Calculated properties

Within r²SCAN with the RPA's correction, a neutral N vacancy ($\mathrm{V_{N}}$) in ZnCa$_2$N$_2$ (I4/mmm, #139) is found to have a RPA-corrected E$_f$(V_N) of 1.89 eV.